Calculated properties

## monoclinic Rb2KMoO4 (C2)
r2SCAN+U shifted to the HSE06 gap results
refractive index along the b axis at 589 nm: 1.82
real part of the refractive index for E ∥ a at 589 nm: 1.84
refractive index n for 589 nm light polarised normal to (001): 1.90

## CuSn(BO3)2 (P-1)
r2SCAN shifted to the HSE06 gap results
refractive index at 589 nm at 49° to the c axis: 1.74
refractive index at 589 nm at 43° to the c axis: 1.82
refractive index at 589 nm for light polarized at 22° to a: 1.89